Calculated properties

GdIn17SiSe8S9 (No. 160) by r2SCAN+rVV10 (remark: the magnetic order is undecided) → largest local moment 6.97 μ_B, volume magnetization μ_0M 0.07 T, lowest energy among non-FM spin configurations, referenced to FM 0.0 meV per magnetic atom
FeN (iron mononitride) (No. 216) by r2SCAN → largest local moment 3.18 μ_B, volume magnetization μ_0M 0.00 T, lowest energy among non-FM spin configurations, referenced to FM -261 meV per magnetic atom
CuHfVO5 (No. 2) by r2SCAN → largest local moment 0.33 μ_B
LiMn3O6 (No. 8) by r2SCAN → largest local moment 3.14 μ_B, volume magnetization μ_0M 0.00 T, lowest energy among non-FM spin configurations, referenced to FM -32 meV per magnetic atom
Mn5Sn7 (I4mm) by r2SCAN (remark: the magnetic order is undecided) → largest local moment 3.65 μ_B, volume magnetization μ_0M 0.50 T, modulus of the electron spin polarization P(E_F) 17 %, lowest energy among non-FM spin configurations, referenced to FM -59 meV per magnetic atom
MgCr2S4 (magnesium thiochromite) (No. 12) by r2SCAN+rVV10 → largest local moment 2.73 μ_B, volume magnetization μ_0M 0.00 T, lowest energy among non-FM spin configurations, referenced to FM -8.7 meV per magnetic atom
Cs6TlMnO6 (No. 11) by r2SCAN (remark: the magnetic order is undecided) → largest local moment 1.46 μ_B, volume magnetization μ_0M 0.00 T, lowest energy among non-FM spin configurations, referenced to FM 0.0 meV per magnetic atom
γ′-tetrairon nitride by r2SCAN → largest local moment 3.12 μ_B, volume magnetization μ_0M 2.33 T, modulus of the electron spin polarization P(E_F) 60 %, lowest energy among non-FM spin configurations, referenced to FM 272 meV per magnetic atom; vs experimental value: ordered moment 2.01 μB (E2_1 cubic, for Fe, 3c site), saturation magnetisation 1.8 T (γ')
NbW2Mn4B4 (No. 139) by r2SCAN → largest local moment 1.91 μ_B, volume magnetization μ_0M 0.77 T, modulus of the electron spin polarization P(E_F) 31 %, lowest energy among non-FM spin configurations, referenced to FM 8 meV per magnetic atom
CsCrN2 (No. 227) by r2SCAN → largest local moment 0.99 μ_B, volume magnetization μ_0M 0.17 T, modulus of the electron spin polarization P(E_F) 81 %, lowest energy among non-FM spin configurations, referenced to FM 33 meV per magnetic atom
Co2GaTaS6 (No. 141) by r2SCAN+rVV10 → largest local moment 0.72 μ_B, volume magnetization μ_0M 0.09 T, modulus of the electron spin polarization P(E_F) 80 %, lowest energy among non-FM spin configurations, referenced to FM 10 meV per magnetic atom
Y2IrO6 (No. 14) by r2SCAN → largest local moment 1.13 μ_B, volume magnetization μ_0M 0.00 T, lowest energy among non-FM spin configurations, referenced to FM -30 meV per magnetic atom
Li2Mn3Si3O10 (No. 15) by HSE06 → largest local moment 4.26 μ_B, volume magnetization μ_0M 0.00 T, lowest energy among non-FM spin configurations, referenced to FM -20 meV per magnetic atom
NaNi2Se2 (No. 164) by r2SCAN (remark: the magnetic order is undecided) → largest local moment 0.73 μ_B, volume magnetization μ_0M 0.00 T, modulus of the electron spin polarization P(E_F) 0.00 %, lowest energy among non-FM spin configurations, referenced to FM -1 meV per magnetic atom
Mn6CN2 (No. 58) by r2SCAN+rVV10 → largest local moment 2.91 μ_B, volume magnetization μ_0M 0.00 T, modulus of the electron spin polarization P(E_F) 0.00 %, lowest energy among non-FM spin configurations, referenced to FM -53 meV per magnetic atom
CuMn3CrO8 (No. 160) by r2SCAN+U → largest local moment 2.80 μ_B, volume magnetization μ_0M 1.00 T, lowest energy among non-FM spin configurations, referenced to FM 11 meV per magnetic atom
Cs8AlO4 (I4/mcm) by r2SCAN → largest local moment 0.01 μ_B, volume magnetization μ_0M 0.01 T, modulus of the electron spin polarization P(E_F) 10 %
VS (vanadium monosulfide) (No. 59) by r2SCAN → largest local moment 2.34 μ_B, volume magnetization μ_0M 0.00 T, lowest energy among non-FM spin configurations, referenced to FM -242 meV per magnetic atom
Ti7NbO16 (No. 71) by r2SCANh → largest local moment 0.05 μ_B, volume magnetization μ_0M 0.02 T
Cu10Fe2Sc11ZrO25N (No. 6) by r2SCAN+U → largest local moment 3.69 μ_B, volume magnetization μ_0M 0.00 T, lowest energy among non-FM spin configurations, referenced to FM -340 meV per magnetic atom
CrAgGe2 (No. 12) by r2SCAN (remark: the magnetic order is undecided) → largest local moment 2.32 μ_B, volume magnetization μ_0M 0.00 T, modulus of the electron spin polarization P(E_F) 0.00 %
Mn2Co3Si (Cmmm) by r2SCAN → largest local moment 3.29 μ_B, volume magnetization μ_0M 1.59 T, modulus of the electron spin polarization P(E_F) 72 %, lowest energy among non-FM spin configurations, referenced to FM 41 meV per magnetic atom
Mn17Fe12 (No. 217) by r2SCAN → largest local moment 3.74 μ_B, volume magnetization μ_0M 0.18 T, modulus of the electron spin polarization P(E_F) 5 %
Li2FeScSi4O12 (No. 5) by r2SCAN+U → largest local moment 3.99 μ_B, volume magnetization μ_0M 0.00 T, lowest energy among non-FM spin configurations, referenced to FM -4 meV per magnetic atom
MoMnSb2 (No. 58) by r2SCAN+rVV10 → largest local moment 3.87 μ_B, volume magnetization μ_0M 0.00 T, modulus of the electron spin polarization P(E_F) 0.00 %, lowest energy among non-FM spin configurations, referenced to FM -203 meV per magnetic atom
Li2NiMn(PO4)2 (No. 11) by r2SCAN+U → largest local moment 4.23 μ_B, volume magnetization μ_0M 0.00 T, lowest energy among non-FM spin configurations, referenced to FM -14 meV per magnetic atom
YMnInO5 (P4/nmm) by r2SCAN+U (remark: the magnetic order is undecided) → largest local moment 2.45 μ_B, volume magnetization μ_0M 0.00 T, lowest energy among non-FM spin configurations, referenced to FM -1 meV per magnetic atom
Fe3Ni4 (No. 139) by r2SCAN → largest local moment 3.10 μ_B, volume magnetization μ_0M 1.70 T, modulus of the electron spin polarization P(E_F) 62 %, lowest energy among non-FM spin configurations, referenced to FM 8 meV per magnetic atom
Cu3Sn2O5 (No. 1) by r2SCAN+rVV10 (remark: the magnetic order is undecided) → largest local moment 0.57 μ_B, volume magnetization μ_0M 0.01 T, modulus of the electron spin polarization P(E_F) 22 %, lowest energy among non-FM spin configurations, referenced to FM 0.0 meV per magnetic atom
Fe5Ni4 (No. 139) by r2SCAN → largest local moment 3.00 μ_B, volume magnetization μ_0M 1.95 T, modulus of the electron spin polarization P(E_F) 32 %, lowest energy among non-FM spin configurations, referenced to FM 103 meV per magnetic atom
Y11RuF36 (No. 1) by r2SCAN → largest local moment 3.47 μ_B, volume magnetization μ_0M 0.00 T, lowest energy among non-FM spin configurations, referenced to FM -1 meV per magnetic atom
Ta2Co3Si2 (No. 160) by r2SCAN → largest local moment 1.39 μ_B, volume magnetization μ_0M 0.37 T, modulus of the electron spin polarization P(E_F) 93 %, lowest energy among non-FM spin configurations, referenced to FM 26 meV per magnetic atom